* InGa₇N₈ (Cm, No. 8), V(Ga), position 2a, x/a = 0.09, y/b = 0, z/c = 0.67: r2SCAN with HSE06 band edges (remark: further charges may be stable) free-to-bound emission linewidth at 300 K (hole capture in charge state 0) 0.53 eV
* β-GeS₂, Al(Ge), Wyckoff position 4e at (0.17, 0.69, 0.78): r2SCAN+rVV10 with HSE06 band edges full width at half maximum of the emission band at 300 K for electron capture at charge 0 0.36 eV
* SiO₂ (I-42d, No. 122), Al(Si): r2SCAN with HSE06 band edges (remark: further charges may be stable) full width at half maximum of the emission band at 300 K for electron capture at charge 0 0.88 eV
* 2H-MoS2 (P63/mmc), Bi on S's site: HSE full width at half maximum of the emission band at 300 K for electron capture at charge 0 0.17 eV